First-principles data

r2SCAN run on Fe2CrAl (space group Fm-3m) finished: volumetric mass density = 6.57 g/cm3, decomposition energy ΔE_d (compound minus competing phases) = 178 meV per atom, cohesion energy = 4.10 eV/atom, total density of states (TDOS) at E_F = 0.60 per eV per atom
HSE06 run on SbNOF6 (space group P-1) finished: theoretical lowest direct bandgap = 5.32 eV
r2SCAN run on Cu2RuO6 (space group P42/mnm) finished: magnetic moment per atom = 0.0 Bohr magnetons per atom
r²SCAN+rVV10 run on Rb3Ca2Br3Cl4 (space group Immm) finished: minimum Ca–Cl interatomic distance = 2.65 Å, minimum Ca–Br interatomic distance = 2.81 Å, minimum Rb–Cl interatomic distance = 3.18 Å, minimum Rb–Br interatomic distance = 3.56 Å
r2SCAN run on beta-bismuth triborate finished: 46 component of the elastic stiffness tensor in Voigt notation = -2.0 GPa
r²SCAN+rVV10 run on Sc6Ga3O2 (space group I4/mmm) finished: cell volume per atom = 18 Å3/atom
HSE06 + SOC run on Cu2CdSiSe4 (space group I-42m), positive charge carriers (holes) finished: thermopower S with 1e+18 carriers/cm³ at 900 K = 720 μV/K, thermopower S with 1e+19 carriers/cm³ at 900 K = 522 μV/K, thermopower S with 1e+20 carriers/cm³ at 900 K = 330 μV/K, thermopower S with 1e+21 carriers/cm³ at 900 K = 166 μV/K
r²SCAN+U+rVV10 run on vanadium tetrafluoride (VF4) (space group P21/c) finished: ΔE_hull = 0.0 meV per atom, volumetric mass density = 3.49 g/cm3 [lab value: density 3.15 g/cm³ (293 K, pyknometry)]
r²SCAN+rVV10 run on Hg5Te4Se (space group R3m) finished: occupation n_5d per Hg atom = 10, occupied Hg 5d band center relative to the Fermi level = -7.08 eV, occupation n_5s per Te atom = 1.9, occupied Te 5s band center relative to the Fermi level = -11.38 eV, occupation n_5p per Te atom = 4.8, occupied Te 5p band center relative to the Fermi level = -2.52 eV
r²SCAN+rVV10 run on CaAl2Si2-type BaMg2As2, (10-10) facet, terminated by half a layer of Ba, with MgAs beneath, from the bulk band edges finished: surface ionization potential = 3.0 eV
r²SCAN+U run on V2O3F3 (space group P1) finished: bulk modulus B = 29 GPa
r2SCAN run on BBO (BaB2O4) (space group R3c) (remark: signs depend on the cell's orientation) finished: ionic contribution to the electro-optic coefficient r22 = 1.69 pm/V, ionic contribution to the electro-optic coefficient r51 = -0.37 pm/V, ionic contribution to the electro-optic coefficient r13 = 0.06 pm/V, ionic contribution to the electro-optic coefficient r33 = -0.07 pm/V
r²SCAN+rVV10 with HSE06 band edges run on α-NaFeO2-type KBiS2(11-20) on a rhombohedral YOF(0001) substrate finished: valence-band offset (KBiS2 minus YOF) = 2.13 eV, conduction-band offset (KBiS2 minus YOF) = -2.84 eV
PBEsol run on α-tellurium dioxide (space group P41212), -1% biaxial strain in the (110) plane finished: ε_s = 27 [lab value: unstrained TeO2 (P41212): static permittivity 23.44 (single crystal)]
r2SCAN run on Ni0.062Zr0.938O2 (space group P21/c), random-alloy phase finished: cell volume per atom = 12 Å3/atom
PBEsol run on Al6PAs5 (space group C222), +1.5% biaxial strain in the (001) plane finished: theoretical E_g (direct) = 1.172 eV
r2SCAN run on Li4Ag3Se (space group Cmcm), (061) facet finished: E_vac − E_F = 2.9 eV
r2SCAN run on BaYPt10 (space group Pmmm) finished: occupation n_5p per Ba atom = 6.0, occupied Ba 5p band center relative to the Fermi level = -12.60 eV, occupation n_4d per Y atom = 1.8, occupied Y 4d band center relative to the Fermi level = -3.27 eV, occupation n_5d per Pt atom = 9.0, occupied Pt 5d band center relative to the Fermi level = -3.24 eV
PET-OMAD-S (machine-learned potential) run on La2B3C (space group Imm2) finished: lowest optical phonon frequency at Γ (imaginary shown as negative) = 104.3 1/cm
r²SCAN+rVV10 with HSE06 band edges run on In2TeSe2 (space group I41md), substitutional F impurity at the Te site (F_Te), in the growth that favours it most finished: formation energy in the +1 charge state with the Fermi level at the valence band maximum = 0.43 eV, formation energy in the 0 charge state with the Fermi level at the valence band maximum = 1.77 eV, formation energy in the -1 charge state with the Fermi level at the valence band maximum = 2.67 eV, formation energy in the -2 charge state with the Fermi level at the valence band maximum = 5.05 eV, formation energy in the -3 charge state with the Fermi level at the valence band maximum = 7.48 eV
MACE-MPA-0 (machine-learned potential) run on BeCd4STe4 (space group Imm2) finished: cell volume per atom = 31 Å3/atom
r2SCAN run on Er2CrS4 (space group Pca21) finished: b-axis hole effective mass = 1.5 m_e, hole mass along the a-axis = 3.7 m_e, m_h* (∥ c) = 4.3 m_e
Stillinger-Weber (force field) run on zinc-blende CdSe (space group F-43m), +2% uniaxial strain along [110], other dimensions held finished: strain energy per atom = 3.293 meV per atom, axial stress under uniaxial loading (tensile positive) = 1.881 GPa
r²SCAN+rVV10 run on magnesium tetraborate (MgB4O7) (space group Cmcm) finished: volumetric mass density = 3.31 g/cm3, decomposition energy ΔE_d (compound minus competing phases) = -28 meV per atom, cohesion energy = 6.64 eV/atom
r2SCAN run on amorphous Fe70Co20B10 (remark: a learned potential made the glass; some cells are partly ordered) finished: specific mass = 7.74 g/cm3
r2SCAN run on TiWMoMn (space group F-43m) finished: imaginary part of the interband dielectric function at 3 eV = 26, imaginary part of the interband dielectric function at 5 eV = 18
r²SCAN+rVV10 with HSE06 band edges run on bilayer with W0.75Mo0.25Te2 on top of In2Se3-oct (remark: unreliable, as it has next to no gap) finished: conduction-band offset (W0.75Mo0.25Te2 minus In2Se3-oct) = 1.49 eV
r²SCANh run on YPdAs (space group F-43m) finished: cell volume per atom = 21 Å3/atom
r2SCAN run on ScCoGa (space group P-62m) finished: absolute value of eQV_zz/h at the gallium nucleus = 18.7 MHz, highest nuclear quadrupole resonance frequency of gallium = 9.42 MHz
r2SCAN run on BaIrCu2 (space group R-3m) finished: imaginary part of the interband dielectric function at 3 eV = 9.4, imaginary part of the interband dielectric function at 5 eV = 4.2
LDA run on Ni6CuIn5 (space group P-6m2), Ga substituting for In (site 2 of 4), 1 in 15 (remark: doubtful: it includes the strain energy of another functional's geometry) finished: ΔE_sub = -0.4 eV
r²SCAN+rVV10 run on C16H8O8Th (space group C2/c) finished: 44 component of the elastic stiffness tensor in Voigt notation = 3.4 GPa, 55 component of the elastic stiffness tensor in Voigt notation = 14.7 GPa, 66 component of the elastic stiffness tensor in Voigt notation = 21.1 GPa, 15 component of the elastic stiffness tensor in Voigt notation = 5.4 GPa, 25 component of the elastic stiffness tensor in Voigt notation = 0.0 GPa, 35 component of the elastic stiffness tensor in Voigt notation = -2.7 GPa